| compound | symmetry | functional | bulk modulus K [GPa] | measured |
|---|---|---|---|---|
| Hf4TaC5 | R-3m | r2SCAN | 264 | - |
| Sc4CoPd2 | R-3m | r2SCAN | 92 | - |
| Mn5Si2 | P41212 | r2SCAN | 93 | - |
| HfFeSi2 | Immm | r2SCAN | 151 | - |
| La3MgZn2 | P4/mmm | r2SCAN | 43 | - |
| clinopyroxene CaMgSi2O6 | - | vdW-DF3-opt2 | 113 | bulk modulus = 113 GPa (clinopyroxene, 298 K, adiabatic) |
| orthorhombic perovskite CaCrO3 | - | r2SCAN | 196 | bulk modulus = 189 GPa (perovskite, 298 K, high-pressure x-ray diffraction) |
| C8H17B10NO | P21 | r2SCAN+rVV10 | 11 | - |
| AsSe2 | C2 | r2SCAN+rVV10 | 19 | - |
| Ag4HgSi2S7 | Cc | r2SCAN | 53 | - |
| ordered Cd0.875Hg0.125S | P3m1 | PET-MAD-S 1.6 (machine-learned potential) | 60 | - |
| MnSiO3 clinopyroxene | - | AM05, Reuss's bound, as under hydrostatic pressure | 41 | bulk modulus = 102 GPa (clinopyroxene P21/c) |
| perovskite NdScO3 | - | vdW-DF-cx | 172 | - |
| Na2TeBr6 | R-3 | r2SCAN+rVV10 | 14 | - |
| Ruddlesden–Popper Ba3Zr2O7 | - | r2SCAN | 130 | - |
| Cu2HgIn2S5 | Cm | MACE-MPA-0 (machine-learned potential) | 58 | - |
| ZnNi3O7 | R-3 | r2SCAN+U | 123 | - |
| CuMn2O4 | P21/c | r2SCAN+U | 145 | CuMn2O4 (Fd-3m): bulk modulus = 198 GPa |
| Sc3InO4Cl2Br2 | Fmm2 | MACE-MPA-0+D3(BJ) (machine-learned potential) | 33 | - |
| CdBe4Te5 | I-4m2 | r2SCAN+rVV10 | 57 | - |
| K3Bi2V3O12 | C2/c | r2SCAN | 42 | - |
| MoPt2Zn | P4/mmm | PET-OMat-S (machine-learned potential) | 205 | - |
| TiSiO4 | Cmmm | PBEsol | 256 | - |
| YCrS3 | Pnma | r2SCAN | 91 | - |